Calculated properties

crystal; symmetry; theory; result
AgCu2PTe4; Aem2, No. 39; r2SCAN meta-GGA; "volume of the unit cell 865.1 Å³; number of formula units Z 4"
Hg4Mg2SeTe5; Cm, No. 8; r2SCAN meta-GGA; "volume of the conventional unit cell 808.8 Å³; number of atoms in the cell 24"
YGa2AlN4; Pm, No. 6; r2SCAN meta-GGA; cell volume (Z = 1) 101.2 Å³
CaLaAuZn; F-43m, No. 216; vdW-DF-cx; "unit-cell volume 390.5 Å³; number of formula units Z 4"
B2 IrAl; Pm-3m; DFT (PBEsol); "cell volume (2 atoms) 26.73 Å³; volume per atom 13.36 Å³"
RbGdSeS; P2/m, No. 10; r2SCAN0; "volume of the conventional unit cell 237.6 Å³; number of formula units Z 2; volume per atom 29.71 Å³"
PbCdZn4BeIn8Se20; P1, No. 1; r2SCAN+rVV10; "cell volume V 927.9 Å³; number of atoms in the cell 35"
RbScF4; P4/mmm, No. 123; r2SCAN+rVV10; unit cell volume (6 atoms) 106.1 Å³
Ca3MnAsF5; P-3m1; r2SCAN+U; "unit-cell volume 321.0 Å³; number of atoms in the cell 20"
Na3Hg; P6_3/mmc, No. 194; r2SCAN meta-GGA; "cell volume 225.2 Å³; number of formula units Z 2"
PbGeO4; I4_1md, No. 109; r2SCAN+rVV10; "volume of the unit cell 276.9 Å³; number of atoms in the cell 24; volume per atom 11.54 Å³"
MgCdZnTe3; P3m1, No. 156; MACE-MPA-0 (machine-learned potential); "unit-cell volume 159.5 Å³; number of formula units Z 1; volume per atom 26.58 Å³"